{"compound": "TaRhPtZn", "space_group": "I-4m2", "method": "r2SCAN meta-GGA", "E above hull [meV atom⁻¹]": 3, "E_coh per atom [eV atom⁻¹]": 5.81, "density of states at the Fermi level [per eV per atom]": 0.23, "γ_bare [mJ/(mol K²)]": 2.12, "density [g/cm3]": 15.23, "heat of formation with spin-orbit effects included [eV atom⁻¹]": -0.670}
{"compound": "BaPdPtGa5", "space_group": "Imm2", "method": "r2SCAN meta-GGA", "E above hull [meV atom⁻¹]": 26, "E_coh per atom [eV atom⁻¹]": 3.88, "density of states at the Fermi level [per eV per atom]": 0.28, "γ_bare [mJ/(mol K²)]": 5.36, "density [g/cm3]": 8.25, "heat of formation with spin-orbit effects included [eV atom⁻¹]": -0.623}
{"compound": "ScRuGe2", "space_group": "Pbam", "method": "r2SCAN meta-GGA", "E above hull [meV atom⁻¹]": 0.0, "E_coh per atom [eV atom⁻¹]": 5.21, "density of states at the Fermi level [per eV per atom]": 0.43, "γ_bare [mJ/(mol K²)]": 4.08, "density [g/cm3]": 7.41}
{"compound": "Ba2Au2SnAs", "space_group": "P-6m2", "method": "r2SCAN meta-GGA", "E above hull [meV atom⁻¹]": 23, "E_coh per atom [eV atom⁻¹]": 3.76, "density of states at the Fermi level [per eV per atom]": 0.39, "γ_bare [mJ/(mol K²)]": 5.52, "density [g/cm3]": 7.99, "heat of formation with spin-orbit effects included [eV atom⁻¹]": -0.927}
{"compound": "ordered Hf0.5Zr0.5PdCuGa", "space_group": "P-4m2", "method": "r2SCAN meta-GGA", "E above hull [meV atom⁻¹]": 65, "E_coh per atom [eV atom⁻¹]": 4.75, "density of states at the Fermi level [per eV per atom]": 0.33, "γ_bare [mJ/(mol K²)]": 3.16, "density [g/cm3]": 10, "heat of formation with spin-orbit effects included [eV atom⁻¹]": -0.532}
{"compound": "Rb3TlCu2F9", "space_group": "P-3m1", "method": "r2SCAN meta-GGA", "E above hull [meV atom⁻¹]": 55, "E_coh per atom [eV atom⁻¹]": 3.68, "density of states at the Fermi level [per eV per atom]": 0.13, "γ_bare [mJ/(mol K²)]": 4.7, "density [g/cm3]": 5.46, "heat of formation with spin-orbit effects included [eV atom⁻¹]": -2.333}
{"compound": "V5Ru6Rh", "space_group": "Immm", "method": "r2SCAN meta-GGA", "E above hull [meV atom⁻¹]": 49, "E_coh per atom [eV atom⁻¹]": 5.82, "density of states at the Fermi level [per eV per atom]": 0.81, "γ_bare [mJ/(mol K²)]": 22.8, "density [g/cm3]": 9.90}
{"compound": "Mg2NiIrGe2", "space_group": "Ibam", "method": "r2SCAN meta-GGA", "E above hull [meV atom⁻¹]": 48, "E_coh per atom [eV atom⁻¹]": 4.22, "density of states at the Fermi level [per eV per atom]": 0.47, "γ_bare [mJ/(mol K²)]": 6.72, "density [g/cm3]": 7.52, "heat of formation with spin-orbit effects included [eV atom⁻¹]": -0.393}
{"compound": "Rb3LiCu2Br8", "space_group": "P-3m1", "method": "r2SCAN+rVV10", "E above hull [meV atom⁻¹]": 65, "E_coh per atom [eV atom⁻¹]": 2.96, "density of states at the Fermi level [per eV per atom]": 0.43, "γ_bare [mJ/(mol K²)]": 14.3, "density [g/cm3]": 3.96}
{"compound": "YMgRhIr", "space_group": "F-43m", "method": "r2SCAN meta-GGA", "E above hull [meV atom⁻¹]": 77, "E_coh per atom [eV atom⁻¹]": 5.24, "density of states at the Fermi level [per eV per atom]": 0.46, "γ_bare [mJ/(mol K²)]": 4.32, "density [g/cm3]": 9.71, "heat of formation with spin-orbit effects included [eV atom⁻¹]": -0.618}
{"compound": "Zr3GaN", "space_group": "Cmcm", "method": "r2SCAN meta-GGA", "E above hull [meV atom⁻¹]": 0.0, "E_coh per atom [eV atom⁻¹]": 6.13, "density of states at the Fermi level [per eV per atom]": 0.52, "γ_bare [mJ/(mol K²)]": 6.15, "density [g/cm3]": 6.92}
{"compound": "ordered Hf0.5Zr0.5B2", "space_group": "Pmmm", "method": "r2SCAN meta-GGA", "E above hull [meV atom⁻¹]": 0.0, "E_coh per atom [eV atom⁻¹]": 7.20, "density of states at the Fermi level [per eV per atom]": 0.09, "γ_bare [mJ/(mol K²)]": 0.66, "density [g/cm3]": 8.59, "heat of formation with spin-orbit effects included [eV atom⁻¹]": -1.065}
{"compound": "In2AlSnSe6", "space_group": "C2/c", "method": "r2SCAN+rVV10", "E above hull [meV atom⁻¹]": 105, "E_coh per atom [eV atom⁻¹]": 3.47, "density of states at the Fermi level [per eV per atom]": 0.17, "γ_bare [mJ/(mol K²)]": 4.0, "density [g/cm3]": 5.17, "heat of formation with spin-orbit effects included [eV atom⁻¹]": -0.598}
{"compound": "CrFeB", "space_group": "C2/m", "method": "r2SCAN meta-GGA", "E above hull [meV atom⁻¹]": 99, "E_coh per atom [eV atom⁻¹]": 4.97, "density of states at the Fermi level [per eV per atom]": 0.51, "γ_bare [mJ/(mol K²)]": 3.63, "density [g/cm3]": 7.00}
{"compound": "BaBSe3", "space_group": "C2/m", "method": "r2SCAN+rVV10", "E above hull [meV atom⁻¹]": 108, "E_coh per atom [eV atom⁻¹]": 4.33, "density of states at the Fermi level [per eV per atom]": 0.10, "γ_bare [mJ/(mol K²)]": 1.15, "density [g/cm3]": 4.46}
{"compound": "Mg4RhAg3", "space_group": "P4/mmm", "method": "r2SCAN meta-GGA", "E above hull [meV atom⁻¹]": 1, "E_coh per atom [eV atom⁻¹]": 2.91, "density of states at the Fermi level [per eV per atom]": 0.28, "γ_bare [mJ/(mol K²)]": 5.20, "density [g/cm3]": 6.35}